Simulation summary

tetragonal K₂BaBr₄ (I-42d) by r2SCAN+rVV10 -> unit cell volume (28 atoms) 922.9 Å³, volume per atom 32.96 Å³
monoclinic TaPO₂N₂ (C2/c) by r2SCAN+rVV10 -> unit cell volume (24 atoms) 242.4 Å³
NiAuIn (F-43m) by MS2 -> unit cell volume (Z = 4) 212.3 Å³, volume per atom 17.69 Å³
tetragonal ScCr₂Si₂ (I4/mmm) by MACE-MPA-0 (machine-learned potential) (remark: not the ground state) -> unit cell volume (Z = 2) 144.9 Å³